Simulation summary

We ran r2SCAN+rVV10 on NbBa3As3O (Pnma, orthorhombic) and found that its mean Bader basin volume V_Bader of Ba is 29.4 Å3, its mean Bader basin volume V_Bader of Nb is 17.0 Å3, its mean Bader basin volume V_Bader of As is 43.7 Å3 and its mean Bader basin volume V_Bader of O is 16.8 Å3.

When In3Rh2MgCa2 (Cm, monoclinic) is calculated with r2SCAN, the mean Bader basin volume V_Bader of Ca is 14.6 Å3, the mean Bader basin volume V_Bader of Mg is 8.8 Å3, the mean Bader basin volume V_Bader of Rh is 28.8 Å3 and the mean Bader basin volume V_Bader of In is 27.2 Å3.

We ran r2SCAN+rVV10 on Tl4SIF (P21/m, monoclinic) and found that its mean Bader basin volume V_Bader of Tl is 29.8 Å3, its mean Bader basin volume V_Bader of S is 29.1 Å3, its mean Bader basin volume V_Bader of I is 44.7 Å3 and its mean Bader basin volume V_Bader of F is 14.6 Å3.

We ran r2SCAN on Al7ScN8 (Cm, monoclinic) and found that its mean Bader basin volume V_Bader of Sc is 9.1 Å3, its mean Bader basin volume V_Bader of Al is 3.9 Å3 and its mean Bader basin volume V_Bader of N is 17.2 Å3.

When Ir3RhSr2As4 (P-4m2, tetragonal) is calculated with r2SCAN, the mean Bader basin volume V_Bader of Sr is 16.9 Å3, the mean Bader basin volume V_Bader of Rh is 19.0 Å3, the mean Bader basin volume V_Bader of Ir is 21.7 Å3 and the mean Bader basin volume V_Bader of As is 17.5 Å3.

We ran r2SCAN on CsTlMo2O8 (P-3m1) and found that its mean Bader basin volume V_Bader of Cs is 36.2 Å3, its mean Bader basin volume V_Bader of Tl is 15.2 Å3, its mean Bader basin volume V_Bader of Mo is 11.7 Å3 and its mean Bader basin volume V_Bader of O is 19.2 Å3.

We ran r2SCAN on K2CrO7S (P21/c, monoclinic) and found that its mean Bader basin volume V_Bader of K is 19.6 Å3, its mean Bader basin volume V_Bader of Cr is 7.3 Å3, its mean Bader basin volume V_Bader of S is 3.8 Å3 and its mean Bader basin volume V_Bader of O is 17.6 Å3.

We ran r2SCAN on AlZnMg (Pnma, orthorhombic) and found that its mean Bader basin volume V_Bader of Mg is 6.8 Å3, its mean Bader basin volume V_Bader of Zn is 29.8 Å3 and its mean Bader basin volume V_Bader of Al is 16.1 Å3.

We ran r2SCAN on SnNi4La2Ge3 (P-4m2, tetragonal) and found that its mean Bader basin volume V_Bader of La is 20.9 Å3, its mean Bader basin volume V_Bader of Ni is 15.0 Å3, its mean Bader basin volume V_Bader of Sn is 20.2 Å3 and its mean Bader basin volume V_Bader of Ge is 18.7 Å3.

When In4TiZr5 (P4/mmm, tetragonal) is calculated with r2SCAN, the mean Bader basin volume V_Bader of Zr is 19.7 Å3, the mean Bader basin volume V_Bader of Ti is 16.4 Å3 and the mean Bader basin volume V_Bader of In is 25.7 Å3.

When SnAl3Hf12 (P4/mmm, tetragonal) is calculated with r2SCAN, the mean Bader basin volume V_Bader of Hf is 19.6 Å3, the mean Bader basin volume V_Bader of Al is 21.4 Å3 and the mean Bader basin volume V_Bader of Sn is 28.3 Å3.

We ran r2SCAN on In6PoO12 (R-3, rhombohedral) and found that its mean Bader basin volume V_Bader of In is 11.9 Å3, its mean Bader basin volume V_Bader of Po is 11.8 Å3 and its mean Bader basin volume V_Bader of O is 13.1 Å3.